Within r²SCAN+rVV10, RbGdCuTe3 in Cmcm is found to have a DOS at EF with SOC of 0.56 per eV per atom.
Hf2Mn3Si in C2/m was studied in r²SCAN, where its DOS at EF with SOC equals 0.66 per eV per atom and its binding energy per atom relative to free atoms (SOC included) equals 4.80 eV atom⁻¹.
Ta5W4Zn in P4/mmm was studied in r²SCAN, where its DOS at EF with SOC equals 0.64 per eV per atom and its binding energy per atom relative to free atoms (SOC included) equals 7.02 eV atom⁻¹.
Within r²SCAN+rVV10, Bi2InSe4 in R-3m is found to have a DOS at EF with SOC of 0.83 per eV per atom.
Ir2CuSn4 in R-3m was studied in r²SCAN, where its DOS at EF with SOC equals 0.38 per eV per atom.
Within r²SCAN, Ti5MoBi2 in I4/mmm is found to have a DOS at EF with SOC of 0.94 per eV per atom.
Within r²SCAN, Hf3C2Sb in P63/mmc is found to have a DOS at EF with SOC of 0.34 per eV per atom.
TiPd2Pt5 in Pbam was studied in r²SCAN, where its DOS at EF with SOC equals 0.84 per eV per atom.
Within r²SCAN, ScHfCu in C2/m is found to have a DOS at EF with SOC of 0.75 per eV per atom and a binding energy per atom relative to free atoms (SOC included) of 4.75 eV atom⁻¹.
Ca6Sn2NSe in Fm-3m was studied in r²SCAN+rVV10, where its DOS at EF with SOC equals 0.54 per eV per atom.
Within r²SCAN, ordered Hg0.2Cd0.8O in I4/m is found to have a DOS at EF with SOC of 0.07 per eV per atom.
YTi6Sn4 in R-3m was studied in r²SCAN, where its DOS at EF with SOC equals 0.65 per eV per atom.